Simulation summary

crystal  space group  system  measured  functional  result
chalcopyrite cadmium silicon arsenide  I-42d  Re_Si, sublattice concentration 1/8  -  PBEsol  cell length a 5.887 Å; lattice parameter c 11.02 Å; average of the 4 shortest interatomic distances from the doping site 2.362 Å; change in cell volume per atom 0.489 %
tetragonal HfY3Mg2  P4/mmm  -  -  PBEsol  ΔH_f -0.01 eV/atom
trigonal Cu3YAs2  P-3m1  -  -  r2SCAN  density ρ 7.33 g/cc
cubic hafnium(IV) nitride  I-43d  -  Hf3N4 (amorphous): static permittivity = 30 (film, grown by atomic layer deposition)  r2SCAN  static dielectric constant 41.0
MgIn2SnAs4  I-42m  Er on In's site, in the growth that favours it most  -  r²SCAN+rVV10 with HSE06 band edges  formation energy for E_F in the middle of the band gap 1.59 eV
monoclinic calcium metaborate dihydrate  C2/c  -  -  r2SCAN  average Bader charge of Ca 1.67 e; average Bader charge of H 0.60 e; average Bader charge of B 2.43 e; average Bader charge of O -1.49 e
In(NH3)(NH2)F2  P21/c  -  -  r²SCAN+rVV10  1s orbital population per H atom (occupied states) 0.4; centroid of the occupied H 1s PDOS (E_VBM = 0) -5.62 eV; 2p orbital population per F atom (occupied states) 5.6; centroid of the occupied F 2p PDOS (E_VBM = 0) -2.44 eV
orthorhombic BeCs2GeTe4  Fddd  temperature: 300  -  Boltzmann equation in r²SCAN+rVV10  average lattice thermal conductivity at 300 K (r2SCAN+rVV10) 0.41 W/(m·K); minimum over directions of the lattice thermal conductivity κ_l at 300 K from r2SCAN Boltzmann transport 0.22 W/(m·K); κ_L anisotropy (max/min) at 300 K from the r²SCAN phonon BTE 3.38; mean ratio of phonon line width to phonon frequency at 300 K (DFT-BTE, r2SCAN) 4.95 %; ratio of coherence conductivity κ_c to total lattice thermal conductivity κ_L at 300 K (BTE with the r2SCAN functional) 25.25 %
orthorhombic Rb2BO3H  Pnma  -  -  r2SCAN  volume 16.1 Å³/atom
tetragonal Cu2Hf  I4/mmm  -  -  r2SCAN  elastic shear modulus 44 GPa; modulus of elasticity 119 GPa
TlC3H2Se  P-1  holes  -  HSE06 + spin-orbit coupling  maximum PF/τ at 300 K 13 ×10¹⁰ W/(m K² s); maximum PF/τ at 600 K 28 ×10¹⁰ W/(m K² s); maximum PF/τ at 900 K 38 ×10¹⁰ W/(m K² s)
rhombohedral SnCrNi2O6  R3  -  -  r²SCAN+U  saturation magnetic polarisation J_s 0.68 T; spin polarisation P(E_F) 100 %
YbZrAs2  R-3m  -  -  r2SCAN  DOS at the Fermi level 0.38 per eV per atom
monoclinic Na2FeSO4F3  P2_1/m  -  -  HSE06  calculated energy band gap 3.85 eV
tetragonal GaCr  P4/nmm  -  -  r2SCAN  Debye temperature from elastic wave velocities 475.2 K
monoclinic Ca3Sr2Si4  P2_1/c  -  -  r2SCAN  Drude plasma energy ħΩ_p 1.46 eV; rms band velocity at the Fermi level 1.72 ×10⁵ m/s; resistivity–mean free path product (ρλ) 45.0 ×10⁻¹⁶ Ω m²; minimum plasma frequency 1.14 eV; ω_p,max 1.68 eV; ρλ along the most favorable axis 38.8 ×10⁻¹⁶ Ω m²